Computed values

compound  space group  case  method  ΔEf [eV]
triclinic Ba3Fe3N5  P-1  neutral V_N, at the N-rich extreme  r2SCAN  0.4
orthorhombic Ge6Hf2Ta  C222  neutral V_Ge (next to 5 Ge, 4 Hf and 1 Ta), 36-atom supercell, elemental reference states  r2SCAN  2.0
trigonal ordered Ga0.125Al0.875P  P3m1  neutral Al_P (site 3 of 8), 48-atom supercell, elemental reference states  SevenNet-l3i5 (machine-learned potential)  3.4
triclinic B2BaSe6Si  P1  neutral V_Se (site 1 of 6), 30-atom supercell, elemental reference states  PBEsol  2.0